Simulation summary

formula  space group  method  remark  formation energy [eV/atom]
LiCu2AsSe4  I-42m  r2SCAN  -  -0.41
Ti3Fe2Pd  P4/mmm  LDA  doubtful: it includes the strain energy of another functional's geometry  -0.52